DFT results

Within DFT (r2SCAN), In6IrSr (Pmma, no. 51) is found to have a compression modulus of 62 GPa.
Al2In3SbSe6 (C2/m, no. 12) was studied in PET-MAD-S 1.6 (machine-learned potential), where its compression modulus equals 49 GPa.
Ca2Cu4Ge3Zn (P-4m2, no. 115) was studied in DFT (r2SCAN), where its compression modulus equals 86 GPa.
B8HfIr6Ta (P-6, no. 174) was studied in DFT (r2SCAN), where its compression modulus equals 287 GPa.
ScMgZr2 (P4mm) was studied in DFT (r2SCAN), where its compression modulus equals 67 GPa.
Within DFT (r2SCAN), Ba3Ca2Si2N6 (C2/c) is found to have a compression modulus of 83 GPa.
YMgGa6 (P4/mmm) was studied in DFT (r2SCAN), where its compression modulus equals 67 GPa.
Within DFT (r2SCAN), Ba2Cu7Mg4Pt2 (R-3m, no. 166) is found to have a compression modulus of 44 GPa.
Within DFT (r2SCAN), Au4PdZn5 (P4/mmm, no. 123) is found to have a compression modulus of 140 GPa.
Y3ScAg6 (Amm2) was studied in DFT (PBEsol), where its compression modulus equals 85 GPa.
Ta4RePt2 (I4/mmm) was studied in DFT (r2SCAN), where its compression modulus equals 253 GPa.
Within DFT (PBEsol), ullmannite-type IrSSb is found to have a compression modulus of 162 GPa.
RaAgSCl (P4/nmm) was studied in DFT (PBEsol), where its compression modulus equals 44 GPa.
CaGaIn (P6_3mc, no. 186) was studied in DFT (r2SCAN), where its compression modulus equals 50 GPa.
Cd4STe3 (Pmm2, no. 25) was studied in r²SCAN+rVV10, where its compression modulus equals 46 GPa.
Within DFT (r2SCAN), Ni3RuSi4 (Pm) is found to have a compression modulus of 196 GPa.